formula, symmetry, case, functional, remark, result
RbZnAuS2, "Cccm, No. 66", -, DFT-r2SCAN, -, shear modulus 11 GPa; Young's modulus 28 GPa
Co(AsF6)2, "P-1, No. 2", -, r²SCAN+U+rVV10, -, energy of formation -2.3 eV/atom
CdBeSe2, "Pna21, No. 33", "Ni_Cd, in the growth environment that most promotes this defect", r²SCAN with HSE06 band edges, further charges may be stable, formation energy with Fermi level at valence band top (charge +2) 1.23 eV; formation energy with Fermi level at valence band top (charge +1) 0.43 eV; formation energy with Fermi level at valence band top (charge 0) 0.61 eV; formation energy with Fermi level at valence band top (charge -1) 2.50 eV; formation energy with Fermi level at valence band top (charge -2) 5.71 eV
YIn5, "Cmmm, No. 65", -, DFT-r2SCAN, -, mean Bader basin volume (Y) 17.9 Å³; mean Bader basin volume (In) 26.6 Å³
Ba2Sr4TiO8, "I4/mmm, No. 139", -, HSE06+BSE, -, binding energy of the lowest direct exciton 0.816 eV; reflectance at 589 nm 11.68 %; refractive index at 589 nm 2.038
Ca2Hf3O8, "C2/m, No. 12", -, DFT-HSE06, -, calculated band gap 5.8 eV
Gd2NiPtO6, "P21/c, No. 14", -, r²SCAN+U, -, Curie Weiss temperature -2.3 K
hexagonal delafossite CuScO2, -, "C_O, in the growth environment that most promotes this defect", r²SCAN with HSE06 band edges, further charges may be stable, formation energy with Fermi level at valence band top (charge 0) 7.45 eV; formation energy with Fermi level at valence band top (charge -1) 9.20 eV; formation energy with Fermi level at valence band top (charge -2) 11.54 eV